Calculated properties

compound  space group  method  result
scheelite-type CaWO4  -  SOGGA  cell volume V (24 atoms) 306.2 Å³; volume per atom 12.76 Å³
ZrGe16Si15S48  P1, No. 1  r²SCAN+rVV10  volume of the unit cell 1880 Å³; number of formula units Z 1
2H-SnS2  P-3m1, No. 164  PBE+rVV10L  unit cell volume 70.95 Å³; number of atoms in the cell 3
hexagonal NbB2  -  GGA-PBEsol  unit-cell volume 27.19 Å³; number of formula units Z 1
ScOF  R-3m, No. 166  r²SCAN  unit cell volume (hexagonal axes) 194.6 Å³; number of atoms in the cell 18
AlGe2TaO6  Fm-3m  SevenNet-l3i5 (machine-learned potential)  volume of the conventional unit cell 458.8 Å³; number of formula units Z 4; volume per atom 11.47 Å³
La2SI  R-3m  r²SCAN+rVV10  conventional cell volume (hexagonal axes, 12 atoms) 355.2 Å³; volume per atom 29.60 Å³
Na3TlBr3Cl  Pm-3m, No. 221  r²SCAN+rVV10  unit cell volume 230.7 Å³; number of atoms in the cell 8